First-principles data

tetragonal MgGa2GeN4 (I-42m, no. 121), interstitial H (H_i) by HSE -> transition level ε(+/-) measured from the VBM 3.05 eV, transition level ε(+/-) measured down from the CBM 0.38 eV
trigonal Ba2(BO3)Br (P-3m1, no. 164), Pr dopant on a Ba site (PrBa), Wyckoff position 2d (1/3, 2/3, 0.07) by r²SCAN with HSE06 band edges (remark: further charges may be stable; 4f levels left out) -> transition level ε(+/0) measured from the VBM 4.28 eV
BaMgF4 (Cmc21), interstitial Mg by r²SCAN with HSE06 band edges (remark: further charges may be stable) -> transition level ε(2+/+) measured from the VBM 7.95 eV, transition level ε(2+/+) measured down from the CBM 1.37 eV
monoclinic La2ZnPdO6 (P21/c, no. 14), La-on-Zn antisite defect (LaZn) by HSE (remark: further charges may be stable) -> transition level ε(+/0) measured from the VBM 2.50 eV, transition level ε(+/0) measured down from the CBM 0.44 eV